DFT results

At the r2SCAN+rVV10 level, orthorhombic rubidium potassium sulfide (RbKS) in #62 shows a cell volume per atom of 31.6 Å^3/atom.

According to r²SCAN, monoclinic cesium niobium oxide (CsNbO3) in #12 has a formation energy per atom of -2.65 eV atom⁻¹.